Computed values

compound & space group & case & functional & remark & result \\
\hline
Hf4NbC4N & C2/m, #12 & dilute-limit Cu incorporation & DFT (r2SCAN) & - & dissolution energy of copper 2.88 eV; enthalpy of solution of Cu at saturation 2.88 eV; volume change per Cu solute atom -0.2 Å³; ΔH_sol(saturation) − ΔH_sol(elemental reference) 0.00 eV \\
CaLaCu2O5 & P4/mmm, #123 & - & DFT (r2SCAN) & - & average Bader volume of Ca 10.9 Å³; average Bader volume of La 17.5 Å³; average Bader volume of Cu 8.9 Å³; average Bader volume of O 11.4 Å³ \\
AuBO2 & I-42d, #122 & - & DFT (PBEsol) & - & DOS within ~0.2 eV of E_F 0.430 states/eV per atom; G_Hill 45.09 GPa; Hill-averaged Young's modulus 126.8 GPa; elastic stiffness c11 329.3 GPa; elastic stiffness c12 173.0 GPa; elastic stiffness c13 177.2 GPa \\
Ca2ZnGa2 & C2/m, #12 & - & DFT (r2SCAN) & - & compression modulus 49 GPa \\
HgGa4As4Te & R3m, #160 & - & DFT (r2SCAN) & without LO-TO splitting & top zone-centre optical mode 263 cm-1 \\
Ba2IrO4 & I4/mmm, #139 & - & r2SCAN+SOC & - & cell volume per atom 15.4 Å³/atom \\
Sn2PbSi5 & Cm, #8 & - & TASK & doubtful & electron effective mass 0.14 m_e \\
Ti2NiPt & P4mm, #99 & - & DFT (r2SCAN) & - & cell volume per atom 14.8 Å³/atom \\